Compound	Symmetry	Case	Theory	Remark	Result
FMoO$_4$Tb	P2$_1$/c	-	hybrid DFT (HSE06)	-	optical dielectric constant 3.33; refractive index 1.83; birefringence magnitude 0.046; sub-gap reflectivity R 0.085; high-frequency polarizability α$_∞$ 10.3 Å³ per formula unit
(0 0 1)-oriented PtS$_4$Sn surface	P2/m	top layer S, then S and PtSn, from the bulk band edges	hybrid DFT (HSE06)	-	conduction band minimum below the vacuum level 4.8 eV
Ag$_2$O$_2$Sr	I4$_1$/amd	-	DFT (r2SCAN)	-	number of 4d electrons per silver atom in filled states 9.7; occupied Ag 4d band center relative to the valence band maximum -3.47 eV; number of 2p electrons per oxygen atom in filled states 5.2; occupied O 2p band center relative to the valence band maximum -2.76 eV
GaInTe$_2$	P3m1	+2.4% biaxial strain in the (0001) plane	DFT (LDA)	-	energy difference ΔE with respect to the unstrained lattice 7.443 meV per atom; mean in-plane stress σ$_∥$ (positive = tensile) 1.597 GPa
(10$\bar{1}$0)-oriented OSc$_3$ surface	R$\bar{3}$c	6.4 Å film	DFT (PBEsol)	-	average DOS within approximately ±0.2 eV of the Fermi level 1.181 states/eV per atom
I$_2$Zn	P$\bar{3}$m1	-	r²SCAN+rVV10	-	bulk modulus K 22 GPa
InSe$_2$Y	R3m	-	rVV10	-	CBM effective mass 0.46 m0
Al$_3$As$_2$P	P3m1	-	DFT (r2SCAN)	-	calculated band gap 1.7 eV
BCr$_2$In	P6$_3$/mmc	-	PET-OMat-S (machine-learned potential)	-	polycrystalline shear modulus in the Voigt-Reuss-Hill approximation 88.66 GPa; Hill-averaged Young's modulus 214.1 GPa; C$_{11}$ 220.7 GPa; C$_{12}$ 33.32 GPa; C$_{13}$ 84.77 GPa; C$_{33}$ 276.0 GPa
platinum (111) on an aluminum nitride (11$\bar{2}$0) substrate	-	-	r²SCAN+rVV10	-	shortest interatomic distance across the interface 2.13 Å; dipole potential step across the interface 1.23 eV
MgAg5Al2	I4/mmm	-	DFT (r2SCAN)	-	imaginary part of the interband dielectric function at 0.5 eV 20; imaginary part of the interband dielectric function at 0.75 eV 12; imaginary part of the interband dielectric function at 1 eV 5.5; imaginary part of the interband dielectric function at 1.25 eV 12; imaginary part of the interband dielectric function at 1.5 eV 14; imaginary part of the interband dielectric function at 2 eV 20
AlBaIn	C2/m	-	DFT (r2SCAN)	-	bulk modulus K 36 GPa
Al$_2$BaCaGa$_2$	P$\bar{3}$m1	-	DFT (r2SCAN)	-	V$_{zz}$(Ba) -6.80 ×10²¹ V/m²; quadrupole asymmetry parameter for barium 0.00; Ba quadrupolar coupling constant C$_Q$ (absolute value) 38.8 MHz; position of the highest-frequency peak in the barium NQR spectrum 19.4 MHz; V$_{zz}$(Ca) -0.14 ×10²¹ V/m²; quadrupole asymmetry parameter for calcium 0.00
F$_5$FeMn	C2/c	-	r²SCAN+U	-	E$_f$ -2.8 eV per atom
CaGe$_4$Pd$_4$Sc$_2$	Immm	-	DFT (r2SCAN)	-	L* 75; CIELAB red-green coordinate a* -2; CIELAB b* (+ yellow, − blue) 0.00; C* 2
FrKTe	Pnma	-	r²SCAN+rVV10	-	V$_{zz}$(Fr) 8.59 ×10²¹ V/m²; quadrupole asymmetry parameter for francium 0.05; V$_{zz}$(K) 0.62 ×10²¹ V/m²; quadrupole asymmetry parameter for potassium 0.25; K quadrupolar coupling constant C$_Q$ (absolute value) 0.903 MHz; position of the highest-frequency peak in the potassium NQR spectrum 0.456 MHz
spinel Ga$_2$O$_4$Zn	Fd$\bar{3}$m	titanium replacing zinc, 25% Ti	r²SCAN+D3(BJ)	doubtful: the moment doesn't fit the electron count, so bands are partly filled on this k-mesh	net spin magnetization integrated over the cell 1.708 μ_B; largest local spin magnetic moment μ$_{spin}$ 1.242 μ_B
Bi$_2$S$_6$SnSr	R3	-	r²SCAN+rVV10	-	E_above_hull 90 meV per atom; atomization energy per atom 3.70 eV per atom; D$_{calc}$ 5.13 g/cm3; ΔH$_f$ (incl. SOC) -0.737 eV per atom
Cd$_2$MgS$_6$Zn$_3$	Cm	neutral fluorine at an interstitial site, 36-atom cell, from the pure elements	DFT (r2SCAN)	-	formation energy E$_f$ -2.1 eV
amorphous AlMgON (34.2 at.% Al, 8.5 at.% Mg, 52.1 at.% O and 5.2 at.% N)	-	-	r²SCAN+rVV10	a learned potential made the glass	amorphous limit of thermal conductivity (Cahill–Pohl) at 300 K 1.4 W/(m·K); Cahill-Pohl lower limit to the thermal conductivity at high T 1.9 W/(m·K); P-wave velocity V$_P$ 8.10 km s⁻¹; shear sound velocity 4.39 km s⁻¹
Mg2RuAl3	P63/mmc	-	DFT (r2SCAN)	-	mean interband ε″ (800–2500 nm) 33
Ag$_2$La$_2$Ni	C2/m	-	DFT (r2SCAN)	-	plasma energy 2.81 eV; √⟨v_F²⟩ 3.61 ×10⁵ m/s; λ × ρ$_0$ 24.1 ×10⁻¹⁶ Ω m²; lowest free-carrier plasma energy 2.33 eV; maximum plasma frequency 3.30 eV; ρλ along the most favorable axis 17.9 ×10⁻¹⁶ Ω m²
C$_{16}$H$_{12}$F$_4$N$_2$O$_3$S	P$\bar{1}$	-	r²SCAN+rVV10	-	mean Bader basin volume V$_{Bader}$ of C 8.9 Å^3; mean Bader basin volume V$_{Bader}$ of H 5.2 Å^3; mean Bader basin volume V$_{Bader}$ of O 16.2 Å^3; mean Bader basin volume V$_{Bader}$ of N 13.0 Å^3; mean Bader basin volume V$_{Bader}$ of S 27.4 Å^3; mean Bader basin volume V$_{Bader}$ of F 14.9 Å^3
BrIK$_2$O$_6$	R3m	-	DFT (r2SCAN)	-	E$_f$ -0.9 eV per atom
AlTl$_8$	C2/m	-	hybrid DFT (HSE06)	-	average DOS within approximately ±0.4 eV of the Fermi level 0.416 states/eV per atom
SnS on WSi2N4	-	-	HSE06 with r²SCAN's spin-orbit shift	-	calculated band gap of WSi$_2$N$_4$ 2.73 eV; calculated band gap of SnS 2.13 eV
FeCo2Ga4	I4/mmm	-	DFT (r2SCAN)	-	mean Bader basin volume V$_{Bader}$ of Fe 12.3 Å^3; mean Bader basin volume V$_{Bader}$ of Co 12.6 Å^3; mean Bader basin volume V$_{Bader}$ of Ga 13.8 Å^3
AlMgS$_7$Y$_3$	P6$_3$	at 600 K	DFT (r2SCAN)	-	median heat-carrier MFP 14 nm; median group speed of heat-conducting phonon modes 2.9 km s⁻¹; thermal-conductivity-weighted median phonon lifetime 4.3 ps
CaO$_{12}$Zn$_7$	Im$\bar{3}$	+3% biaxial strain in the (001) plane	SevenNet-0 (machine-learned potential)	-	atomic volume 11 Å³/atom
AgInMo$_2$O$_8$	P$\bar{3}$m1	-	DFT (r2SCAN)	-	atomic volume 16 Å³/atom
Tc$_2$Ti	I4/mmm	-	DFT (r2SCAN)	-	shear modulus 117 GPa; tensile modulus 303 GPa
Sc3MgCo2	P4/mmm	-	r²SCAN with spin–orbit coupling	-	Co orbital moment for magnetization along the c axis 0.041 μ_B; m$_L$(Co) with spins along the a direction 0.042 μ_B